A neutral Mn interstitial in trigonal MnFrO6At [#149] (27-site supercell, all Δμ = 0 relative to the elemental phases) was studied in r2SCAN+rVV10 (remark: not the ground state; doubtful: it includes the strain energy of another functional's geometry), where its defect formation enthalpy ΔHf equals 0.7 eV.
Within DFT (r2SCAN), a neutral Ta vacancy in Sr2Ta2O7 [Cmc21] (site 4a at 0 0.34 0.49, Ta-rich) is found to have a defect formation enthalpy ΔHf of 14.7 eV.
Within r2SCAN+rVV10, a neutral vacancy on the Cu sublattice in vulcanite copper monotelluride (Cu-rich limit) is found to have a defect formation enthalpy ΔHf of 0.4 eV.
Within rVV10, a neutral Se-on-P antisite in AlPSe3 [C2/m] (30-atom cell, from the pure elements) is found to have a defect formation enthalpy ΔHf of 0.7 eV.
Within PET-OMat-S (machine-learned potential), a neutral vacancy on the Co sublattice in cubic Al2CuCo [#225] (32-site supercell, all Δμ = 0 relative to the elemental phases) is found to have a defect formation enthalpy ΔHf of 0.8 eV.
A neutral Y vacancy (site 2 of 2) in YNiB4 [I4/mmm] (24-atom cell, from the pure elements) was studied in r2SCAN+rVV10, where its defect formation enthalpy ΔHf equals 5.4 eV.
Within GAM, a neutral Sb interstitial in In5GaP4Sb2 [Cm] (36-atom cell, from the pure elements) (remark: doubtful: it includes the strain energy of another functional's geometry) is found to have a defect formation enthalpy ΔHf of 3.0 eV.
Within hybrid DFT (HSE06), a neutral vacancy on the Cs sublattice in rhombohedral Cs3PS3 [#160] (28-site supercell, all Δμ = 0 relative to the elemental phases) is found to have a defect formation enthalpy ΔHf of 2.1 eV.